Sn16Zn7CaO40 (Fmm2, orthorhombic) was studied in r2SCANh, where its unit cell volume equals 3348 Å³ and its number of formula units Z equals 4.